Y6TcO12 (R-3) / DFT-r2SCAN / mean electron mass: 5.10 m_e
Si4GeSSe9 (Cm) / AK13 / mean electron mass: 0.78 m_e
BaPb2BrF5 (P4/nmm) / DFT-r2SCAN / mean electron mass: 0.51 m_e
Rb2PmUTe4 (P2/m) / r2SCAN+rVV10 / mean electron mass: 0.45 m_e
La4As2O3S6 (Iba2) / DFT-r2SCAN / mean electron mass: 0.97 m_e
CaSn2S3 (P-3m1) / DFT-HSE06 / mean electron mass: 0.23 m_e
Li2GeS3 (Cmc21) / DFT-r2SCAN / mean electron mass: 0.83 m_e
Rb2CeSnS4 (P2/m) / r2SCAN+rVV10 / mean electron mass: 16.00 m_e
CuGaZrSe3 (Cmcm) / DFT-r2SCAN / mean electron mass: 0.64 m_e
HfSiC2 (Pmc21) / DFT-PBEsol (remark: doubtful: the gap is so narrow that the bands may be inverted) / mean electron mass: 0.60 m_e
BaZrO3 (I4/mcm) / DFT-r2SCAN / mean electron mass: 0.56 m_e
Ag2MgSnS4 (Ama2) / DFT-PBEsol (remark: doubtful: the gap is so narrow that the bands may be inverted) / mean electron mass: 0.09 m_e